tetragonal Ba$_{2}$Ag$_{4}$InPb$_{3}$ (P-4m2) was studied in r²SCAN, where its volume of the conventional unit cell equals 281.8 Å³ and its number of atoms in the cell equals 10.

Within r²SCAN, YLu3Ag2O4 (Amm2) is found to have a cell volume V (Z = 2) of 344.1 Å³.

Within PBEsol, tetragonal Tl$_{2}$NiSnTe$_{4}$ (I-42m) (remark: doubtful: it relaxed to a cell whose proportions differ from the given one's by over 8%) is found to have a cell volume (Z = 2) of 454.7 Å³.

Within PBEsol, monoclinic C$_{2}$Si$_{3}$ (Cm) is found to have a cell volume (20 atoms) of 233.5 Å³.